1. BaSr2Eu2Cl10 in I4/mmm: r2SCAN+rVV10 E_hull 23 meV/atom, E_coh 4.49 eV/atom, crystallographic density Dx 3.76 g/cm3
2. CaCrF6 in R-3: r2SCAN+U magnetisation μ0M 0.20 T
3. Ti3VC2Sb2 in P3m1: r2SCAN meta-GGA single-crystal elastic constant C11 244 GPa, single-crystal elastic constant C12 133 GPa, single-crystal elastic constant C13 87.6 GPa, single-crystal elastic constant C33 268 GPa, single-crystal elastic constant C44 101 GPa, single-crystal elastic constant C14 1.7 GPa
4. Sr2Te2S5 in P-1: r2SCAN+rVV10 valence-band hole effective mass at an angle of 12° to the reciprocal axis a* 0.85 m_e, hole mass along an axis tilted 13° from [111] 1.8 m_e, hole mass along an axis tilted 15° from [01−1] 4.4 m_e
5. P63/mmc AuSn(10-10) on I-42d AgInSe2(101): r2SCAN+rVV10 shortest nearest-neighbour distance across the interface 2.66 Å, interface dipole potential -0.542 eV
6. C26H32Cl4N4O2Pt in P-1: r2SCAN+rVV10 formation enthalpy -0.1 eV/atom
7. BaAsS2 in P21/c: r2SCAN+SOC undoped Seebeck coefficient at 900 K -280 μV K⁻¹
8. LaAgMgAl4 in P4/mmm, on the lattice of LaAgMgIn4: SOGGA electronic density of states near the Fermi level (within about 0.2 eV) 0.467 states/eV per atom
9. FeTh2S5 in C2/c, at 600 K: r2SCAN meta-GGA frequency at 50% cumulative lattice thermal conductivity 39 cm^-1, frequency at 90% cumulative lattice thermal conductivity 101 cm^-1
10. PtP2O6F2 in P-3, electrons in the conduction band: HSE06+SOC (remark: The electrons are so heavy that they may hop rather than move in bands, which the calculation assumes) largest ratio of power factor to scattering time at 300 K 11 ×10¹⁰ W/(m K² s), largest ratio of power factor to scattering time at 600 K 9.9 ×10¹⁰ W/(m K² s), largest ratio of power factor to scattering time at 900 K 8.3 ×10¹⁰ W/(m K² s)
11. ordered In0.5Al0.5As in R3m, vacant As site, site 3a at 0 0 0.62: HSE06 hybrid DFT (1+/0) thermodynamic transition level above the valence band edge 0.65 eV, (1+/0) thermodynamic transition level below the conduction band edge 0.73 eV, (0/1−) thermodynamic transition level above the valence band edge 0.84 eV, (0/1−) thermodynamic transition level below the conduction band edge 0.55 eV
12. stannic fluoride (SnF4) in I4/mmm: r2SCAN+rVV10 and r2SCAN electron polaron coupling constant α 3.98, polaron binding energy E_pol (electron) 185 meV, polaron mass for electrons 1.4 m_e, hole Fröhlich coupling constant 10.9, mean polar LO phonon energy 44 meV
13. Au2AgGe in Fm-3m: r2SCAN meta-GGA CIE L* 84, a* -3, colour coordinate b* -4, CIELAB chroma C* 5
14. P63/mmc WS2(0001) on Fm-3m PbTe(100): r2SCAN+rVV10 work of separation 0.342 J m⁻², shortest nearest-neighbour distance across the interface 3.55 Å, interface dipole potential 0.0723 eV
15. C5H9N3S in P-1: r2SCAN+rVV10 Pugh's ductility index (B/G) 2.66, vl 3.89 km s⁻¹, transverse speed of sound 1.95 km s⁻¹, Debye sound velocity vD 2.18 km s⁻¹, Debye characteristic temperature 304 K, lower limit of lattice thermal conductivity 0.95 W/m-K
16. TiPdPtZn in F-43m: r2SCAN meta-GGA volume-specific absorption cross-section σ_abs/V of a small sphere in H₂O (400–700 nm) 15 μm²/μm³, volume-specific absorption cross-section σ_abs/V of a small sphere in H₂O (700–1350 nm) 6.6 μm²/μm³
17. PbGe3 in P3m1, on the lattice of SnGe3: LAK electronic density of states near the Fermi level (within about 0.2 eV) 0.242 states/eV per atom
18. CaAl2Si2O8 in P-3c1: HSE06 hybrid DFT electronic contribution to the dielectric constant 2.47, index of refraction 1.57, n_max − n_min 0.005, sub-bandgap reflectance 0.049, optical polarizability 13.1 Å³ per formula unit [experiment: CaAl2Si2O8 (anorthite, P-1): refractive index = 1.59 (at 589 nm, average index), size of the birefringence = 0.013 (single crystal, at 589 nm)]
19. InP4N7 in Pmn21: r2SCAN meta-GGA formation enthalpy -0.4 eV/atom
20. KHF in C2/m: r2SCAN+rVV10 electron effective mass along a direction 5° from [001] 0.89 m_e, conduction-band effective mass along b 1.3 m_e, electron mass in a direction 5° away from the perpendicular to the b–c plane 2.5 m_e
21. Sr2Cd(BO3)2 in C2/m: r2SCAN shifted to the HSE06 gap threshold energy for direct absorption of 1 per micrometer 5.82 eV, calculated absorption onset energy minus bandgap 0.87 eV, threshold energy for direct absorption of 10 per micrometer 6.88 eV, coefficient of direct absorption for 589 nm light 0.00 per μm, maximum theoretical PV efficiency for a 0.5-micrometer-thick absorber (direct absorption only) 0.0 %
22. ordered Ba0.5Sr0.5As in P-62m: r2SCAN+rVV10 volume per atom 33 Å³ per atom
23. BaFe2F8 in C2: r2SCAN+U shifted to the HSE06 gap threshold energy for direct absorption of 1 per micrometer 5.24 eV, calculated absorption onset energy minus bandgap 0.01 eV, threshold energy for direct absorption of 10 per micrometer 5.33 eV, coefficient of direct absorption for 589 nm light 0.00 per μm, maximum theoretical PV efficiency for a 0.5-micrometer-thick absorber (direct absorption only) 0.0 %
24. Pm-3m VIr3 (111) on Pm-3m ZrRh3 (111): r2SCAN+rVV10 work of separation 5.79 J m⁻², shortest nearest-neighbour distance across the interface 2.61 Å, work function of VIr3 minus that of ZrRh3 0.85 eV
25. KLaSTe in R3m: r2SCAN meta-GGA volume per atom 34 Å³ per atom
26. Y2Ni4GeAs3 in P-4m2: r2SCAN meta-GGA resistivity–mean free path product along the worst axis 26.4 ×10⁻¹⁶ Ω m²
27. Sc3Te2Se2 in C2/m: r2SCAN meta-GGA bulk modulus B 58 GPa
28. Ag2HfWO6 in R3: SevenNet-l3i5 (machine-learned potential) (remark: without LO-TO splitting) highest optical phonon frequency at Γ 730 cm^-1
29. Ta2CrSi6 in C222: r2SCAN meta-GGA Cr-site μ_spin magnitude (incl. SOC) 1.43 Bohr magnetons
30. CaZnGa3, slab cut parallel to the (100) plane, about 8 Å thick: HSE06 hybrid DFT (remark: doubtful) electronic density of states near the Fermi level (within about 0.2 eV) 0.355 states/eV per atom
31. lithium zinc orthosilicate (Li2ZnSiO4) in Pmn21, at 300 K: r2SCAN meta-GGA frequency below which phonons contribute 50% of κL in 100 nm grains 91 cm^-1, frequency below which phonons contribute 90% of κL in 100 nm grains 239 cm^-1
32. NbV2Au3 in P4/mmm, on the lattice of NbV2Rh3: DFT (PBEsol) out-of-plane (c-axis) ρλ product 15.36 10⁻¹⁶ Ω m²